InGaAs$_{2}$ (space group P3m1, No. 156)
functional: DFT (PBE)
conventional cell volume: 106.7 Å³
number of formula units Z: 1